{"compound": "ZnTeO4", "space_group": "No. 30", "method": "r2SCAN shifted to the HSE06 gap", "long-wavelength index of refraction": 2.04, "ε∞": 4.16, "optical constant n at 589 nm": 2.11, "long-wavelength birefringence": 0.039, "Δn at 589 nm": 0.024, "threshold energy for direct absorption of 1 per micrometer [eV]": 3.00}